First-principles data

- orthorhombic Cd<sub>2</sub>SnO<sub>4</sub> (Pbam), geometry optimized with r2SCAN: G0W0 and the Wannier-Mott model, for the lowest exciton, which may be dark or indirect (remark: with the binding by the Wannier–Mott model) calculated optical band gap energy 2.05 eV